Calculated properties

WNi5Cu2 (I4/mmm, no. 139) by DFT-r2SCAN => unit cell volume 180.5 Å³, number of atoms in the cell 16, volume per atom 11.28 Å³
Mg3(PO4)2 (Cmce, no. 64) by DFT-r2SCAN => unit cell volume 511.7 Å³, number of atoms in the cell 52
BiAl2S4 (P4/nnc, no. 126) by DFT-r2SCAN => unit cell volume 693.6 Å³, number of formula units Z 4, volume per atom 24.77 Å³
IrO2 (R-3m, no. 166) by rev-vdW-DF2 => unit-cell volume (hexagonal axes, 9 atoms) 107.9 Å³
Nb2PtPd (P4/mmm, no. 123) by HSEsol+SOC => unit cell volume 62.28 Å³, number of atoms in the cell 4, volume per atom 15.57 Å³
KSiF5 (Cm, no. 8) by r2SCAN+rVV10 => conventional cell volume (Z = 4) 492.5 Å³, volume per atom 17.59 Å³
InGaAlAs3 (P3m1, no. 156) by DFT-r2SCAN => unit cell volume (6 atoms) 148.0 Å³
In2GaSbP2 (C2/m, no. 12) by PET-OMat-S (machine-learned potential) => conventional cell volume (12 atoms) 265.9 Å³